DFT results

r²SCAN predicts that Hf2Ti2NbN5 (Imm2) has a unit cell volume (Z = 2) of 213.3 Å³. GGA-PBEsol gives MnFe2Al (I4/mmm) a unit cell volume (8 atoms) of 87.62 Å³.